Simulation summary

Compound, Symmetry, Theory, Result
NaOsO3, Pnma, r²SCANh, volume of the unit cell 214.6 Å³; number of atoms in the cell 20
CaCdOSe, "P63mc, #186", r2SCAN, cell volume 168.0 Å³; number of atoms in the cell 8
ordered Ca2TiSi0.5Ge0.5O6, "I4/mmm, #139", rigid-ion Morse (force field), cell volume V 429.6 Å³; number of atoms in the cell 40
HfTaGe, "P4/nmm, #129", PET-OMat-S (machine-learned potential), unit cell volume 110.7 Å³; number of formula units Z 2; volume per atom 18.46 Å³
S, P3221, PET-OMAD-S+D3(BJ) (machine-learned potential), cell volume V 187.1 Å³; number of atoms in the cell 9
MgRh2Sn, "Fm-3m, #225", r2SCAN, cell volume (16 atoms) 248.2 Å³
Ir3O4, "Fd-3m, #227", PET-OMat-S (machine-learned potential), cell volume 687.2 Å³; number of formula units Z 8
Pt2AgSn4, R-3m, r2SCAN, "cell volume V (hexagonal axes, Z = 3) 466.2 Å³"